DFT results

1. ScNb6Sn6 (P6/mmm): DFT (r2SCAN) bulk modulus 121 GPa